Q: What does PBEsol give for Sc2In2GaN5 (C2/m)?
A: The formation energy is -0.74 eV per atom.

Task: estimate the BLYP result for orthorhombic europium manganite (Pnma, No. 62).
Answer: formation energy -2.50 eV per atom

Task: estimate the r²SCAN+rVV10 result for TaF5 (C2/m).
Answer: formation energy -3.49 eV per atom
Experimentally, it has a formation enthalpy of -1904 kJ/mol (monoclinic).

Task: estimate the r²SCAN+rVV10 result for orthorhombic TlCu2TaTe4 (Ama2, No. 40).
Answer: formation energy -0.28 eV per atom

Task: estimate the r2SCAN result for orthorhombic ScWB3 (Cmcm, No. 63).
Answer: formation energy -0.73 eV per atom

Task: estimate the r2SCAN result for orthorhombic SmCoGa2 (Cmmm, No. 65).
Answer: formation energy -0.54 eV per atom

Q: What does r²SCAN+rVV10 give for hexagonal KPtBi (P-6m2, No. 187)?
A: The formation energy is -0.22 eV per atom.

Task: estimate the r2SCAN result for monoclinic Sr2Pd3In2 (C2/m, No. 12).
Answer: formation energy -0.61 eV per atom

Task: estimate the PBEsol result for trigonal IrCoGeO6 (P-31m, No. 162).
Answer: formation energy -1.07 eV per atom

Q: What does PET-OMat-S (machine-learned potential) give for monoclinic Sn5SiC6 (Cm, No. 8)?
A: The formation energy is 0.79 eV per atom.

Task: estimate the r²SCAN+D3(BJ)-ATM result for rhombohedral HgHfCl6 (R-3, No. 148).
Answer: formation energy -1.63 eV per atom

Q: What does r2SCAN give for orthorhombic CoZn2Ga (Pmmn, No. 59)?
A: The formation energy is -0.01 eV per atom.

Q: What does PBEsol give for Ti5In (Cmmm)?
A: The formation energy is -0.10 eV per atom.

Task: estimate the r2SCAN result for orthorhombic BaSi6N8 (Imm2, No. 44).
Answer: formation energy -1.32 eV per atom

Q: What does r²SCAN+rVV10 give for C2H6ClCuSe (P21/c)?
A: The formation energy is -0.24 eV per atom.

Q: What does vdW-DF2 give for PdPtGe2S8 (C2/m) (remark: doubtful: it includes the strain energy of another functional's geometry)?
A: The formation energy is -0.23 eV per atom.

Task: estimate the r2SCAN result for hexagonal LiPt3B (P-62m, No. 189).
Answer: formation energy -0.55 eV per atom

Q: What does r²SCAN+rVV10 give for orthorhombic GdCuSnTe3 (Cmcm, No. 63)?
A: The formation energy is -0.75 eV per atom.

Task: estimate the r2SCAN result for orthorhombic TlNpSbO6 (Imma, No. 74).
Answer: formation energy -2.08 eV per atom

Task: estimate the r²SCAN+rVV10 result for trigonal Cs3Hg2CdCl9 (P-3m1, No. 164).
Answer: formation energy -1.62 eV per atom

Task: estimate the r²SCAN+rVV10 result for monoclinic InSe2 (C2/m, No. 12).
Answer: formation energy -0.51 eV per atom

Task: estimate the mBEEF result for tetragonal TiAgCo2 (P4/mmm, No. 123) (remark: doubtful: it relaxed to a cell whose proportions differ from the given one's by over 8%).
Answer: formation energy -0.04 eV per atom

Task: estimate the r²SCAN+rVV10 result for CsErSnI6 (P312).
Answer: formation energy -1.26 eV per atom

Task: estimate the MACE-MPA-0 (machine-learned potential) result for tetragonal ThAsS (P4/nmm, No. 129).
Answer: formation energy -1.55 eV per atom